{"compound": "RhNi2Y6(110) slab", "space_group": "Immm", "system": "non-spin-polarized", "method": "r2SCAN", "surface energy γ [J m⁻²]": 1.18}
{"compound": "TaK2CsPo4", "space_group": "I-42m", "method": "r²SCAN+rVV10", "Vzz(Cs) [×10²¹ V/m²]": -7.56, "quadrupole asymmetry parameter for cesium": 0.00, "unsigned quadrupole coupling constant (QCC) of Cs [MHz]": 0.627, "highest zero-field quadrupole resonance frequency of the Cs nuclei [MHz]": 0.134, "Vzz(K) [×10²¹ V/m²]": -2.00, "quadrupole asymmetry parameter for potassium": 0.28}
{"compound": "Sb8Te9", "space_group": "R-3m", "method": "r²SCAN+rVV10", "avg. Bader charge (Sb) [e]": 0.45, "avg. Bader charge (Te) [e]": -0.40}
{"compound": "Sn2CdPb3S6", "space_group": "C2/m", "method": "r2SCAN", "remark": "doubtful: it includes the strain energy of another functional's geometry", "formation enthalpy [eV atom⁻¹]": -0.57}
{"compound": "FeMn2CaSr3O10", "space_group": "I4mm", "method": "r²SCAN+U", "ρλ along the worst axis [×10⁻¹⁶ Ω m²]": 557, "current spin polarisation P [%]": 100}
{"compound": "V2LuLaO6", "space_group": "P21", "method": "r²SCAN+U", "largest site-resolved magnetic moment [Bohr magnetons]": 1.49, "saturation magnetic polarisation Js [T]": 0.00, "magnetic energy difference ΔE = E_other − EFM (lowest-energy other order) [meV per magnetic atom]": -7}
{"compound": "MgV2F12", "space_group": "P-3", "method": "r²SCAN+U+rVV10", "energy barrier for interlayer sliding [meV/Å^2]": 1.46, "sliding barrier ΔE_slide (larger value if there are two inequivalent gaps) [meV/Å^2]": 1.46}
{"compound": "Zn3Hg3Se2S4", "space_group": "P-4m2", "method": "r2SCAN", "formation enthalpy [eV atom⁻¹]": -0.56}